Simulation summary

## FeNi<sub>8</sub> in I4/mmm, #139
phonons alone in PBEsol, with the spins held in order, at 300 K results
phonon-limited electrical resistivity at 300 K: 1.92 micro-ohm cm
phonon-limited electron MFP at 300 K: 68.6 nm